## orthorhombic TiTaO4 (Cmc2_1)
r2SCAN results
formation energy: -3.00 eV/atom

## tetragonal Fr2CuMnCl6 (I4/mmm)
r²SCAN + spin-orbit coupling results
orbital moments (spins along c, Cu): 0.066 μB
orbital moments (spins along [110], Cu): 0.022 μB

## monoclinic AgMn(PO4)2 (C2/m)
GW (G₀W₀@r²SCAN) results
theoretical least direct gap: 1.79 eV
quasiparticle weight at valence top: 0.69
quasiparticle weight at conduction bottom: 0.68

## Fe13Co2 (C2/m)
r²SCAN, with independent particles results
film's extinction coefficient k at 193 nm: 1.61
film's refractive index n at 193 nm: 0.82
thickness for an optical density of 3 at 193 nm: 71 nm

## monoclinic NaH4AsO5 (P2_1/m), Mo_As, 1 in 4
PBEsol results
net spin moment of the cell: 1 μB
largest spin moment on one atom: 0.458 μB

## G-praseodymium disilicate
r2SCAN results
electron effective mass: 1.00 m_e

## WMo2AlN4 (P3m1), (11-20) surface, 5.9 Å film
r2SCAN results
surface ionization energy: 3.95 eV

## tetragonal Ca2Ni4ZnGe3 (P-4m2)
r2SCAN results
permittivity at 633 nm (ε1): -7.9
permittivity at 633 nm (ε2): 13

## monoclinic SrPb2PtO6 (P2_1/c)
r2SCAN results
permittivity at 633 nm (ε1): 3.2
permittivity at 633 nm (ε2): 2.2

## Cr2VNb2N5 (P-1), P-1 order
r2SCAN results
density of states within about 0.4 eV of the Fermi level: 0.308 states/eV per atom
spin polarisation near the Fermi level: 24.00 %
largest spin moment on one atom: 2.537 μB
energy relative to the C2/m order: 12.51 meV/atom

## beta-ytterbium disilicate
r2SCAN results
hole mass (at 18° from a): 21 m_e
hole mass (at 18° from the normal to the ab plane): 33 m_e
hole mass (along b): 34 m_e

## monoclinic K5NpS6 (C2/m)
r²SCAN+rVV10 shifted to the HSE06 gap results
theoretical onset above band gap: 0.13 eV
onset of direct absorption at 10 per μm: 2.37 eV
direct absorption at 589 nm: 0.35 per μm
efficiency of an ideal solar cell 0.5 μm thick by direct absorption: 15.8 %